Task: estimate the PBEsol+DMFT result for A15 Nb3Pt (Pm-3n).
Answer: coefficient of the T-linear term in the electronic heat capacity 15.696 mJ/(mol K²)

Task: estimate the PBEsol+DMFT result for Al8Ir2RhTi (P4/mmm, no. 123).
Answer: coefficient of the T-linear term in the electronic heat capacity 13.40 mJ/(mol K²)

Q: What does PBEsol+DMFT give for Ni9ScY2 (R-3m, no. 166)?
A: The coefficient of the T-linear term in the electronic heat capacity is 44.53 mJ/(mol K²).

Task: estimate the PBEsol+DMFT result for Ni5SbTe2 (I4/mmm, no. 139) (pressure: 2 GPa).
Answer: coefficient of the T-linear term in the electronic heat capacity 16.056 mJ/(mol K²)

Q: What does PBEsol+DMFT give for Co4Ga2LaY2 (C2/m, no. 12) (+2.25% [001] uniaxial strain)?
A: The coefficient of the T-linear term in the electronic heat capacity is 39.231 mJ/(mol K²).

Q: What does PBEsol+DMFT give for WAg2Ni (Pmmm)?
A: The coefficient of the T-linear term in the electronic heat capacity is 9.916 mJ/(mol K²).

Task: estimate the PBEsol+DMFT result for InMgNi2 (P6_3/mmc, no. 194).
Answer: coefficient of the T-linear term in the electronic heat capacity 8.600 mJ/(mol K²)

Task: estimate the PBEsol+DMFT result for Co2CrMnZr2 (Cmcm, no. 63) (+1.5% equibiaxial strain in (100)).
Answer: coefficient of the T-linear term in the electronic heat capacity 46.860 mJ/(mol K²)

Q: What does PBEsol+DMFT give for CCrFe2Sn (P4/mmm, no. 123)?
A: The coefficient of the T-linear term in the electronic heat capacity is 102.85 mJ/(mol K²).

Q: What does PBEsol+DMFT give for HfZrCr4 (P-3m1)?
A: The coefficient of the T-linear term in the electronic heat capacity is 11.298 mJ/(mol K²).

Task: estimate the PBEsol+DMFT result for AlC2InV4 (P-6m2, no. 187) (pressure: 6 GPa).
Answer: coefficient of the T-linear term in the electronic heat capacity 13.408 mJ/(mol K²)

Q: What does PBEsol+DMFT give for a (110) slab of Sc2TiZn3 (P4/mmm, no. 123) (4.6 Å thick film)?
A: The coefficient of the T-linear term in the electronic heat capacity is 29.328 mJ/(mol K²).

Task: estimate the PBEsol+DMFT result for B2LiRu2 (P4/mbm, no. 127).
Answer: coefficient of the T-linear term in the electronic heat capacity 6.860 mJ/(mol K²)

Q: What does PBEsol+DMFT give for B11 AgTi (P4/nmm, no. 129)?
A: The coefficient of the T-linear term in the electronic heat capacity is 1.936 mJ/(mol K²).

Q: What does PBEsol+DMFT give for GeNi8Sn (C2/m, no. 12) (fixed Pd8SnGe cell)?
A: The coefficient of the T-linear term in the electronic heat capacity is 83.55 mJ/(mol K²).

Task: estimate the PBEsol+DMFT result for Ir2RhZn (Pmm2).
Answer: coefficient of the T-linear term in the electronic heat capacity 8.608 mJ/(mol K²)

Q: What does PBEsol+DMFT give for Co7Ga (Fm-3m, no. 225)?
A: The coefficient of the T-linear term in the electronic heat capacity is 106.16 mJ/(mol K²).

Q: What does PBEsol+DMFT give for Co2NiPt12 (I4/m, no. 87)?
A: The coefficient of the T-linear term in the electronic heat capacity is 149.32 mJ/(mol K²).

Q: What does PBEsol+DMFT give for Ga2Mn4TaV (I4/mmm, no. 139)?
A: The coefficient of the T-linear term in the electronic heat capacity is 125.76 mJ/(mol K²).

Q: What does PBEsol+DMFT give for Au3Pd (I4/mmm, no. 139)?
A: The coefficient of the T-linear term in the electronic heat capacity is 2.728 mJ/(mol K²).

Q: What does PBEsol+DMFT give for AlCo2Lu2 (Immm, no. 71)?
A: The coefficient of the T-linear term in the electronic heat capacity is 11.735 mJ/(mol K²).

Q: What does PBEsol+DMFT give for a (11-20) slab of NbTaW4 (P-3m1, no. 164) (4.5 Å thick film)?
A: The coefficient of the T-linear term in the electronic heat capacity is 13.224 mJ/(mol K²).

Q: What does PBEsol+DMFT give for Hf4PtPd (P4/mmm) (+1.2% uniaxial strain along [001])?
A: The coefficient of the T-linear term in the electronic heat capacity is 8.106 mJ/(mol K²).

Q: What does PBEsol+DMFT give for AlInMn (P4_2/mmc, no. 131) (remark: not the ground state)?
A: The coefficient of the T-linear term in the electronic heat capacity is 47.64 mJ/(mol K²).